Computed values

- ZrSiO (space group P4/nmm): GGA-PBEsol lowest optical phonon at the zone centre (negative if imaginary) 153.8 cm⁻¹, mean linear thermal expansion coefficient at 300 K 9.449 10⁻⁶/K, thermal expansion coefficient across the c axis at 300 K 10.60 10⁻⁶/K, thermal expansion coefficient along the c axis at 300 K 7.157 10⁻⁶/K, mean Grüneisen parameter at 300 K 1.976, heat capacity at constant pressure at 300 K 63.75 J/(mol K)
- AlB2-type YB2: PET-OMAD-S (machine-learned potential) mean linear thermal expansion coefficient at 300 K 7.464 10⁻⁶/K, mean Grüneisen parameter at 300 K 1.361, heat capacity at constant pressure at 300 K 54.60 J/(mol K), entropy at 298.15 K 45.87 J/(mol K); vs observed: linear thermal expansion coefficient 8.5 10⁻⁶/K (AlB2 type, along c, 293 to 873 K)
- C15 LaRh2: PBEsol with the coupling to phonons Sommerfeld coefficient γ 3.95 mJ/(mol K²); vs observed: Sommerfeld coefficient 6.39 mJ/(mol K²)
- CsRb3Br4 (space group Pm-3m): GGA-PBEsol mean linear thermal expansion coefficient at 300 K 40.76 10⁻⁶/K, mean Grüneisen parameter at 300 K 1.684, heat capacity at constant pressure at 300 K 210.00 J/(mol K), entropy at 298.15 K 446.08 J/(mol K)
- GaBAs2 (space group R3m): GGA-PBEsol entropy at 298.15 K 99.12 J/(mol K)
- TlCu3Te3 (space group Immm): PBEsol, quasi-harmonic to first order, at constant pressure, with the electrons' part, if any heat capacity at constant pressure at 300 K by PBEsol 176.4 J/(mol K)
- Hf3NbC4 (space group Pm-3m): PET-OMAD-S (machine-learned potential) mean linear thermal expansion coefficient at 300 K 6.201 10⁻⁶/K, mean Grüneisen parameter at 300 K 1.745, heat capacity at constant pressure at 300 K 152.80 J/(mol K), entropy at 298.15 K 156.88 J/(mol K)
- BaSr3Te4 (space group Pm-3m): PET-OMAD-S (machine-learned potential) mean linear thermal expansion coefficient at 300 K 19.05 10⁻⁶/K, mean Grüneisen parameter at 300 K 1.784, heat capacity at constant pressure at 300 K 202.16 J/(mol K), entropy at 298.15 K 380.56 J/(mol K)